Simulation summary

## Mg3SnO4 (Pm-3m)
SevenNet-0 (machine-learned potential) results
volume of the conventional unit cell: 96.22 Å³
number of atoms in the cell: 8

## Sn3Si (P3m1)
DFT-PBEsol results
volume of the conventional unit cell: 129.1 Å³
number of formula units Z: 1
volume per atom: 32.28 Å³

## trigonal Cd2BiAsS6 (#162)
DFT-PBE results
volume of the conventional unit cell (10 atoms): 258.4 Å³

## tetragonal YMn2P2 (#139)
r2SCAN+rVV10 results
volume of the conventional unit cell (10 atoms): 154.5 Å³